{"formula": "Si2GeSn", "sg": "Pmm2", "case": "+1.5% biaxial strain in the (001) plane", "xc": "DFT-PBEsol", "G_Hill [GPa]": 43.36, "Hill-averaged Young's modulus [GPa]": 106.5, "energy relative to the unstrained structure [meV per atom]": 3.744, "average in-plane stress (tensile positive) [GPa]": 1.689, "Poisson's ratio from the Hill-averaged bulk and shear moduli": 0.228, "polycrystalline longitudinal elastic wave velocity vl [km s⁻¹]": 5.388}
{"formula": "GdSb2O4I", "sg": "P4/mmm, no. 123", "xc": "DFT-r2SCAN", "bulk modulus [GPa]": 76}
{"formula": "EuGdLuO4", "sg": "Cmc2_1, no. 36", "xc": "DFT-r2SCAN", "atomic volume [A^3/atom]": 15}
{"formula": "TaW3C", "sg": "P4/nmm, no. 129", "case": "ISPIN = 1", "xc": "DFT-r2SCAN", "crystal density [g/cm^3]": 17.50, "crystal binding energy relative to isolated atoms [eV atom⁻¹]": 8.12, "electronic DOS g(EF) [per eV per atom]": 0.51}
{"formula": "SnS:K (N_K = 10^18.4 cm⁻³, T_growth = 370 °C, anion share = 1)", "xc": "r2SCAN", "remark": "in holes, at the solubility limit", "log10 of the doping limit per cubic centimeter": 19.70}
{"formula": "Ge(NH2)2", "sg": "Cmc2_1, no. 36", "xc": "the Bethe-Salpeter equation (on r2SCAN's bands)", "first bright exciton energy above S1 [meV]": 0.000, "energy of the first non-dark singlet exciton relative to the lowest singlet [meV]": 0.000, "total oscillator strength density of the lowest-lying bright exciton [per nm³]": 5.05, "f_osc (first bright exciton, optimal polarization) [per nm³]": 15.1}
{"formula": "ordered Zr0.25Hf0.75C", "sg": "Pmmm, no. 47", "xc": "MS2", "density of states N(E) averaged over approximately EF ± 0.2 eV [states/eV per atom]": 0.133}
{"formula": "LiC3I", "sg": "P-1", "xc": "r2SCAN+rVV10", "crystal density [g/cm^3]": 3.30, "decomposition energy (negative if stable) [meV per atom]": 33, "crystal binding energy relative to isolated atoms [eV atom⁻¹]": 5.75, "electronic DOS g(EF) [per eV per atom]": 0.00}